Simulation summary

At the EAM (force field) level, Fe6NiPt (P4/mmm, #123) (remark: doubtful: it relaxed to a cell whose proportions differ from the given one's by over 8%) shows a unit cell volume (Z = 1) of 92.24 Å³.
At the DFT (LDA) level, Ba6MgZnSe8 (R32) shows a unit cell volume (hexagonal axes) of 1483 Å³, a number of atoms in the cell of 48 and a volume per atom of 30.89 Å³.
According to DFT-r2SCAN, infinite-layer LaNiO2 (remark: doubtful) has a unit cell volume (4 atoms) of 52.49 Å³ and a volume per atom of 13.12 Å³.
According to DFT-r2SCAN, GaMnO3 (C2/m, #12) has a unit cell volume (20 atoms) of 220.0 Å³ and a volume per atom of 11.00 Å³.
At the DFT-PBEsol level, Al3AsSb2 (Imm2, #44) shows a unit cell volume of 324.4 Å³ and a number of formula units Z of 2.
At the PET-OMat-S (machine-learned potential) level, In2GaBSb4 (Pm) shows a unit cell volume of 236.4 Å³ and a number of formula units Z of 1.
According to r2SCAN+rVV10, L12 Pt3Sc has a unit cell volume of 62.68 Å³ and a number of atoms in the cell of 4.
At the rev-vdW-DF2 level, osarsite (AsOsS) shows a unit cell volume (Z = 4) of 200.1 Å³.
At the r2SCAN+rVV10 level, LaPdScTe3 (P21/m) shows a unit cell volume of 325.1 Å³ and a number of formula units Z of 2.
According to MACE-MPA-0 (machine-learned potential), AsIn4N2P (Cm, #8) has a unit cell volume of 340.0 Å³ and a number of formula units Z of 2.
At the DFT-r2SCAN level, Lu2SbTe (P4/mmm, #123) shows a unit cell volume of 111.0 Å³ and a number of atoms in the cell of 4.
At the DFT-PBEsol level, Hg4SeTe4Zn (Imm2, #44) shows a unit cell volume of 641.8 Å³ and a number of formula units Z of 2.
At the DFT (LDA) level, CuNiZn2 (P4/mmm) shows a unit cell volume (4 atoms) of 45.37 Å³.
At the r2SCAN+D3(BJ) level, BiInSb2Se6 (R3m) shows a unit cell volume (hexagonal axes) of 814.1 Å³ and a number of atoms in the cell of 30.
According to DFT-PBEsol, In2GaSb3 (P-3m1) has a unit cell volume (6 atoms) of 156.2 Å³.
According to r2SCAN+rVV10, PbTiO4 (P4/n) has a unit cell volume (48 atoms) of 720.5 Å³.
At the r2SCAN+D3(BJ) level, monoclinic benzene (C6H6) (P21/c, #14) shows a unit cell volume (Z = 2) of 219.7 Å³.
At the DFT-r2SCAN level, F4MgSr (P21, #4) shows a unit cell volume (72 atoms) of 951.1 Å³.
At the vdW-DF2 level, BBr3O7Pb7 (C2/c, #15) shows a unit cell volume (Z = 8) of 3504 Å³.
According to SevenNet-0 (machine-learned potential), MgNb2O6 (C2/m) has a unit cell volume (Z = 2) of 233.4 Å³ and a volume per atom of 12.97 Å³.
At the r2SCAN+rVV10 level, Sr2MgAs2 (Ibam) shows a unit cell volume of 563.4 Å³ and a number of formula units Z of 4.
According to MACE-MPA-0 (machine-learned potential), RhRu4Ni3 (P2/m) has a unit cell volume of 104.2 Å³ and a number of atoms in the cell of 8.
At the MACE-MPA-0 (machine-learned potential) level, Cu4P3Rb (R-3m, #166) shows a unit cell volume (hexagonal axes) of 444.4 Å³, a number of formula units Z of 3 and a volume per atom of 18.51 Å³.
According to DFT-PBEsol, CGe (P42/mnm, #136) has a unit cell volume of 99.83 Å³ and a number of atoms in the cell of 8.